| Crystal | Symmetry | Functional | Result |
|---|---|---|---|
| orthorhombic SnW3O8 | Immm | DFT-PBE | unit cell volume (Z = 2) 286.1 Å³ |
| trigonal Mg3SSeTe | P3m1 | PET-OMat-S (machine-learned potential) | unit cell volume 167.5 Å³; number of atoms in the cell 6 |
| trigonal HgB2Si8N8 | P-3m1 | rVV10 | unit cell volume 371.4 Å³; number of formula units Z 1 |
| orthorhombic VAg4 | Fmmm | BEEF-vdW | unit cell volume (Z = 4) 348.2 Å³ |
| triclinic Cd2SnSe3S | P1 | DFT-PBEsol | unit cell volume (Z = 1) 188.9 Å³ |
| rhombohedral GaAlP2 | R3m | SevenNet-l3i5 (machine-learned potential) | unit cell volume (hexagonal axes) 249.3 Å³; number of formula units Z 3 |
| wurtzite-derived Mg2SbN3 | Cmc2_1 | r2SCANh | unit cell volume 321.4 Å³; number of atoms in the cell 24; volume per atom 13.39 Å³ |
| orthorhombic ZnCrO4 | Cmcm | r2SCAN+rVV10 | unit cell volume 280.8 Å³; number of atoms in the cell 24 |
| SrLaAgS2Se | Cmcm | DFT-r2SCAN | unit cell volume (Z = 4) 634.6 Å³ |
| tetragonal CoPd3 | I4/mmm | DFT-r2SCAN | unit cell volume 113.6 Å³; number of atoms in the cell 8 |
| orthorhombic LaWN3 | Pna2_1 | DFT-HSE06 | unit cell volume 256.4 Å³; number of atoms in the cell 20 |
| NaHgAsS3 | Cc | PET-MAD-S 1.6 (machine-learned potential) | unit cell volume 569.6 Å³; number of formula units Z 4 |
| tetragonal Ti2NbGe2 | P4/mbm | DFT-r2SCAN | unit cell volume 161.5 Å³; number of atoms in the cell 10; volume per atom 16.15 Å³ |
| Ti8NiSb2 | C2/m | DFT-r2SCAN | unit cell volume (22 atoms) 373.6 Å³ |
| FeAsO3 | R-3 | r2SCAN+rVV10 | unit cell volume (hexagonal axes) 398.4 Å³; number of formula units Z 6 |
| triclinic MgIn2Se2Te2 | P1 | DFT-PBEsol | unit cell volume 218.4 Å³; number of atoms in the cell 7 |
| tetragonal Ba2RhAgGa | P4/nmm | DFT-r2SCAN | unit cell volume (Z = 2) 324.2 Å³ |
| cubic Rb2ScAgCl6 | Fm-3m | TM | unit cell volume (Z = 4) 1086 Å³ |
| C8H10ClN3O | P-1 | rVV10 | unit cell volume 457.0 Å³; number of formula units Z 2; volume per atom 9.935 Å³ |
| orthorhombic C2Cl4N3P | Cmcm | rVV10 | unit cell volume 760.7 Å³; number of atoms in the cell 40 |
| cubic Ge3N4 | I-43d | DFT-PBEsol | unit cell volume (28 atoms) 316.3 Å³ |
| trigonal Ta2Nb4C3N3 | P3m1 | DFT-r2SCAN | unit cell volume 130.7 Å³; number of atoms in the cell 12 |
| tetragonal Zr3Pd4Bi2Sb2 | I-42m | DFT-r2SCAN | unit cell volume (Z = 2) 519.9 Å³; volume per atom 23.63 Å³ |
| orthorhombic Eu3Rh | Pnma | DFT-r2SCAN | unit cell volume (Z = 4) 493.4 Å³ |
| BaNiGa3 | I4mm | DFT-r2SCAN | unit cell volume (Z = 2) 207.0 Å³ |
| trigonal Sc3Pd2Ni | P-3m1 | r2SCAN+rVV10 | unit cell volume (Z = 2) 203.8 Å³; volume per atom 16.98 Å³ |
| HgSc2SeTe3 | P1 | DFT-r2SCAN | unit cell volume (7 atoms) 248.2 Å³ |
| chalcopyrite LiInTe2 | - | PET-OMat-S (machine-learned potential) | unit cell volume 545.9 Å³; number of formula units Z 4 |
| hexagonal SrMgZn4 | P6/mmm | PET-MAD-S 1.6 (machine-learned potential) | unit cell volume 121.7 Å³; number of atoms in the cell 6 |
| tetragonal CuAg2SnTe4 | I-42m | DFT-r2SCAN | unit cell volume 494.2 Å³; number of formula units Z 2 |
| tetragonal Co2WGe3 | P-4m2 | MACE-MPA-0 (machine-learned potential) | unit cell volume (Z = 1) 91.00 Å³; volume per atom 15.17 Å³ |
| tetragonal Y3AuAl2 | P4/mmm | DFT-r2SCAN | unit cell volume 140.9 Å³; number of atoms in the cell 6 |